Computed values

[HSE06] NaBa2YTi4O12 (space group P2/c, #13): magnetic moment per formula unit = 0.00 μB
[r2SCAN] Ba2LuO3Cl (space group P4/nmm, #129): magnetic moment per formula unit = 0.00 μB